DFT results

Ti₂AlN(0001) on a KTbS₂(0001) substrate was studied in r2SCAN+rVV10 with HSE06 band edges (remark: this method failed a lab check: a barrier's change between two metals on one substrate; 4f levels left out), where its n-type SBH equals 2.88 eV and its p-type SBH equals 0.26 eV. the C₄₉-TiSi₂/AlGaAs₂(110) interface was studied in r2SCAN with HSE06 band edges (remark: this method failed a lab check: a barrier's change between two contacts on one III–V crystal; this method failed a lab check: a barrier's change between two nitrides or other such compounds on Si or Ge), where its n-type SBH equals 0.64 eV and its p-type SBH equals 1.10 eV.